First-principles data

- rubidium niobium telluride RbNbTe2 (space group #194): DFT-HSE06 calculated electronic band gap 1.01 eV
- NaI3O8 (space group #81): DFT-r2SCAN high-frequency dielectric constant 3.75, ionic dielectric constant 10.4, real part of the refractive index 1.94, birefringence magnitude 0.172, normal-incidence reflectivity from ε_∞ 0.102, electronic polarizability 21.9 Å³ per formula unit
- strontium copper antimonide SrCuSb (space group #194), at T = 600 K: r²SCAN+rVV10 cubic-to-harmonic force ratio in percent at classical thermal displacements 28, 100 × τ_4ph⁻¹/τ_total⁻¹ for heat-carrying modes 16, wave-like tunneling share of κ_L in percent 4
- dysprosium copper silicide DyCu2Si2 (space group #139): DFT-r2SCAN Fermi-level density of states 0.23 per eV per atom
- Cs2AlGaC4O12 (space group #2), uniaxially strained by -2% along [100]: DFT-r2SCAN median energy of optical transitions 13.21 eV, E(ε) − E(0) 2.364 meV/atom, σ (uniaxial, tension positive) -2.661 GPa
- manganese(III) phosphate (space group #2): r²SCAN+U bulk elastic modulus 60 GPa
- cesium potassium selenide CsKSe (space group #129): SCAN E_onset (α = 10 μm⁻¹) 3.507 eV, optical reflectance for 589 nm light 12.36 %, index of refraction at 589 nm 2.084, extinction coefficient at 589 nm 0.000, index of refraction at 193 nm 1.241, extinction coefficient at 193 nm 1.043
- yttrium indium selenide YInSe2 (space group #166): DFT (LDA) (remark: doubtful: it includes the strain energy of another functional's geometry) formation energy -1.30 eV/atom
- zinc telluride (space group #181): r²SCAN+rVV10 shifted to the HSE06 gap n_⊥c (λ = 589 nm) 3.56, index of refraction along c at a wavelength of 589 nm 3.92; vs experiment: ZnTe (F-43m): refractive index 2.79 (at 1000 nm, 298 K); ZnTe (zincblende, F-43m): refractive index 3.06 (single crystal, at 589 nm, 298 K)
- film of Cr2AlC (10-10) on NaBr (100): r²SCAN+rVV10 with HSE06 band edges (remark: this method failed a lab check: a barrier's change between two metals on one substrate) Schottky barrier to the conduction band 2.20 eV, Schottky barrier to the valence band 3.14 eV
- barium bismuth zinc fluoride BaBiZnF7 (space group #14): DFT-r2SCAN formation energy -3.08 eV/atom
- CuTeSe4 (space group P2/c): r²SCAN+rVV10 formation energy 0.04 eV/atom